Calculated properties

PET-OMat-S (machine-learned potential) predicts that monoclinic Ni3Co4Ag intermetallic (Cm, #8) has an average volume per atom of 12 Å^3/atom.
r2SCAN gives monoclinic lithium magnesium zirconium sulfide (Li2MgZrS4) (P2/m, #10) a theoretical E_gap of 1.3 eV.